PBE predicts that CaMgAu in Pnma, #62 has a formation energy of -0.67 eV per atom.

PBE gives SrNbN2 in R-3m, #166 (nonmagnetic calculation) a density of 6.47 g/cm³, a cohesive energy of 5.73 eV/atom and a states at Fermi level of 0.47 per eV per atom.

PBEsol predicts that NaCl-type BaTe (under biaxial strain of -2% in the (110) plane) has a Poisson's ratio (Hill average) of 0.279, a longitudinal speed of sound in a polycrystal of 3.354 km/s, a transverse speed of sound in a polycrystal of 1.857 km/s and an elastic Debye temperature of 178.7 K.

r²SCAN gives Cs2LiAs in Cmcm, #63 a net magnetic moment of 0.00 μB per atom.